DFT results

Task: estimate the DFT (r2SCAN) result for Ce2CdO2Se2 in P42/nmc.
Answer: cell volume V (Z = 2) 302.5 Å³ and volume per atom 21.61 Å³

Task: estimate the DFT (r2SCAN) result for Sr<sub>4</sub>BiTaV<sub>6</sub>O<sub>22</sub> in P1.
Answer: unit-cell volume 476.3 Å³ and number of formula units Z 1